Simulation summary

[r2SCAN+SOC] Sr2ZnAl6 in C2/m: cell volume = 388.9 Å³, number of formula units Z = 2, volume per atom = 21.61 Å³
[DFT-PBEsol] K2BiNbO6 in Fm-3m: cell volume = 538.4 Å³, number of atoms in the cell = 40, volume per atom = 13.46 Å³
[LAK] AuZnAs in F-43m: cell volume = 245.5 Å³, number of formula units Z = 4
[DFT-r2SCAN] Tb3Cu4Si4 in Immm: cell volume (Z = 2) = 369.4 Å³
[DFT-r2SCAN] CoGaB in C2/c: cell volume (48 atoms) = 509.3 Å³
[DFT-PBEsol] Pd3CuZn2 in P4/mmm: cell volume = 80.52 Å³, number of atoms in the cell = 6, volume per atom = 13.42 Å³
[DFT-HSE06] Ca2Mg2(CN2)N2 in R-3m: cell volume (hexagonal axes) = 365.6 Å³, number of formula units Z = 3
[DFT-r2SCAN] Ag2Au3S5 in C2/m: cell volume = 860.4 Å³, number of atoms in the cell = 40
[DFT-r2SCAN] LaNi4Ge2 in R-3m: cell volume (hexagonal axes, 21 atoms) = 323.4 Å³
[PET-OMat-S+D3(BJ) (machine-learned potential)] MnBiSbTe4 in R3m: cell volume (hexagonal axes) = 629.6 Å³, number of formula units Z = 3
[DFT-r2SCAN] GeSiO4 in Cmmm: cell volume = 102.6 Å³, number of formula units Z = 2, volume per atom = 8.550 Å³
[DFT-r2SCAN] MgNi3B2 in P6422: cell volume = 176.6 Å³, number of formula units Z = 3
[r2SCAN+rVV10] Co3TiS5 in Cm: cell volume = 320.4 Å³, number of atoms in the cell = 18
[DFT-r2SCAN] Fe5Al2Si6 in I-4: cell volume = 622.4 Å³, number of atoms in the cell = 52, volume per atom = 11.97 Å³
[r2SCAN+D3(BJ)+SOC] CaTiIr2Ge in I-4m2: cell volume (10 atoms) = 181.8 Å³
[DFT-r2SCAN] RaMgPH in P3m1: cell volume = 91.45 Å³, number of atoms in the cell = 4